Formula	Space group	Method	Result
ordered Hf$_{0.5}$Ti$_{0.5}$As	P6$_3$mc, hexagonal	DFT-r2SCAN	energy above hull (E$_{hull}$) 0.0 meV/atom; crystal binding energy relative to isolated atoms 5.30 eV/atom; electronic DOS g(E$_F$) 0.39 per eV per atom; unrenormalised electronic heat capacity coefficient 1.86 mJ/(mol K²); ρ 8.42 g/cm³; DFT+SOC formation energy -1.107 eV/atom
Zn$_5$Pd$_4$Rh	P4/mmm, tetragonal	DFT-r2SCAN	energy above hull (E$_{hull}$) 9 meV/atom; crystal binding energy relative to isolated atoms 3.50 eV/atom; electronic DOS g(E$_F$) 0.27 per eV per atom; unrenormalised electronic heat capacity coefficient 6.3 mJ/(mol K²); ρ 10.32 g/cm³
Sr2Zn4InSi3	P-4m2	DFT-r2SCAN	energy above hull (E$_{hull}$) 36 meV/atom; crystal binding energy relative to isolated atoms 2.93 eV/atom; electronic DOS g(E$_F$) 0.22 per eV per atom; unrenormalised electronic heat capacity coefficient 5.1 mJ/(mol K²); ρ 5.25 g/cm³
Pu$_2$NaCs$_3$Br$_9$	P-3m1, trigonal	r2SCAN+U	energy above hull (E$_{hull}$) 0.0 meV/atom; electronic DOS g(E$_F$) 0.44 per eV per atom; unrenormalised electronic heat capacity coefficient 15.6 mJ/(mol K²); ρ 4.58 g/cm³; N(E$_F$) with SOC 0.49 per eV per atom
Sc2V2Ge2C	I4/mmm	DFT-r2SCAN	energy above hull (E$_{hull}$) 0.0 meV/atom; crystal binding energy relative to isolated atoms 5.46 eV/atom; electronic DOS g(E$_F$) 0.49 per eV per atom; unrenormalised electronic heat capacity coefficient 8.12 mJ/(mol K²); ρ 5.24 g/cm³
Sn$_6$PdCa	Amm2, orthorhombic	DFT-r2SCAN	energy above hull (E$_{hull}$) 149 meV/atom; crystal binding energy relative to isolated atoms 3.41 eV/atom; electronic DOS g(E$_F$) 0.42 per eV per atom; unrenormalised electronic heat capacity coefficient 7.84 mJ/(mol K²); ρ 6.91 g/cm³; DFT+SOC formation energy -0.191 eV/atom
MoPt2Ge2Si	Pmc21	DFT-r2SCAN	energy above hull (E$_{hull}$) 8 meV/atom; crystal binding energy relative to isolated atoms 5.36 eV/atom; electronic DOS g(E$_F$) 0.20 per eV per atom; unrenormalised electronic heat capacity coefficient 2.88 mJ/(mol K²); ρ 11.78 g/cm³; DFT+SOC formation energy -0.442 eV/atom
SnIn$_3$Au$_4$Ba$_2$	P-4m2, tetragonal	DFT-r2SCAN	energy above hull (E$_{hull}$) 14 meV/atom; crystal binding energy relative to isolated atoms 3.47 eV/atom; electronic DOS g(E$_F$) 0.55 per eV per atom; unrenormalised electronic heat capacity coefficient 13.0 mJ/(mol K²); ρ 9.59 g/cm³; DFT+SOC formation energy -0.651 eV/atom
Ru2Rh3Pt4	C2/m	DFT-r2SCAN	energy above hull (E$_{hull}$) 11 meV/atom; crystal binding energy relative to isolated atoms 5.77 eV/atom; electronic DOS g(E$_F$) 1.18 per eV per atom; unrenormalised electronic heat capacity coefficient 25.11 mJ/(mol K²); ρ 16.58 g/cm³; DFT+SOC formation energy -0.030 eV/atom
NbW2Mo3	Imma	DFT-r2SCAN	energy above hull (E$_{hull}$) 25 meV/atom; crystal binding energy relative to isolated atoms 6.59 eV/atom; electronic DOS g(E$_F$) 0.43 per eV per atom; unrenormalised electronic heat capacity coefficient 6.12 mJ/(mol K²); ρ 12.89 g/cm³; DFT+SOC formation energy -0.044 eV/atom
ordered Hf$_{0.5}$Zr$_{1.5}$Ir	Pmc2$_1$, orthorhombic	DFT-r2SCAN	energy above hull (E$_{hull}$) 24 meV/atom; crystal binding energy relative to isolated atoms 7.04 eV/atom; electronic DOS g(E$_F$) 0.73 per eV per atom; unrenormalised electronic heat capacity coefficient 5.16 mJ/(mol K²); ρ 11.36 g/cm³; DFT+SOC formation energy -0.769 eV/atom
Rh$_4$SiP	R-3m, rhombohedral	DFT-r2SCAN	energy above hull (E$_{hull}$) 0.0 meV/atom; crystal binding energy relative to isolated atoms 5.78 eV/atom; electronic DOS g(E$_F$) 0.44 per eV per atom; unrenormalised electronic heat capacity coefficient 6.18 mJ/(mol K²); ρ 9.20 g/cm³
SnAgY	P-62m, hexagonal	DFT-r2SCAN	energy above hull (E$_{hull}$) 19 meV/atom; crystal binding energy relative to isolated atoms 4.06 eV/atom; electronic DOS g(E$_F$) 0.14 per eV per atom; unrenormalised electronic heat capacity coefficient 0.99 mJ/(mol K²); ρ 7.40 g/cm³; DFT+SOC formation energy -0.650 eV/atom
Al$_2$Zn$_3$Ag$_3$	C2/m, monoclinic	DFT-r2SCAN	energy above hull (E$_{hull}$) 58 meV/atom; crystal binding energy relative to isolated atoms 2.51 eV/atom; electronic DOS g(E$_F$) 0.23 per eV per atom; unrenormalised electronic heat capacity coefficient 4.24 mJ/(mol K²); ρ 7.47 g/cm³
GaRuHfSc	P4mm, tetragonal	DFT-r2SCAN	energy above hull (E$_{hull}$) 93 meV/atom; crystal binding energy relative to isolated atoms 5.56 eV/atom; electronic DOS g(E$_F$) 0.29 per eV per atom; unrenormalised electronic heat capacity coefficient 2.68 mJ/(mol K²); ρ 9.33 g/cm³; DFT+SOC formation energy -0.683 eV/atom
ZnMn$_6$P$_4$	P-6m2, hexagonal	DFT-r2SCAN	energy above hull (E$_{hull}$) 63 meV/atom; crystal binding energy relative to isolated atoms 3.58 eV/atom; electronic DOS g(E$_F$) 0.49 per eV per atom; unrenormalised electronic heat capacity coefficient 12.5 mJ/(mol K²); ρ 5.84 g/cm³